DFT results

According to r2SCAN, tetragonal Nd2Fe2O3Se2 (I4/mmm) (remark: 4f moments left out) has a total magnetization per formula unit of 0.00 Bohr magnetons.

According to r2SCAN, orthorhombic MnRhCu14 (Amm2) has a total magnetization per formula unit of 0.00 Bohr magnetons.

According to r2SCAN+rVV10, tetragonal Th4AgHg (I422) has a total magnetization per formula unit of 0.00 Bohr magnetons.

At the vdW-DF-cx level, thiospinel CuV2S4 shows a total magnetization per formula unit of 2.82 Bohr magnetons.

At the PBEsol level, monoclinic Ca4CdCuO6 (C2/m) (remark: another spin order may be lower) shows a total magnetization per formula unit of 1.00 Bohr magnetons.

At the r2SCAN level, tetragonal ThSbTe (I4/mmm) shows a total magnetization per formula unit of 0.00 Bohr magnetons.

According to rVV10+SOC, monoclinic FeOI (P2/c) has a total magnetization per formula unit of 0.00 Bohr magnetons.

At the r2SCAN level, orthorhombic Sc4In3Sn (Pmma) shows a total magnetization per formula unit of 2.52 Bohr magnetons.

At the r2SCAN level, cubic BaCa7 (Fm-3m) shows a total magnetization per formula unit of 0.00 Bohr magnetons.

According to r2SCAN, Co3O4 (Fd-3m) has a total magnetization per formula unit of 0.00 Bohr magnetons.

At the r2SCAN level, orthorhombic IrCuSi2 (Pmn2_1) shows a total magnetization per formula unit of 0.00 Bohr magnetons.

At the r2SCAN level, rhombohedral Ag4TiNb3O12 (R3c) (remark: the magnetic order is undecided) shows a total magnetization per formula unit of 1.0 Bohr magnetons.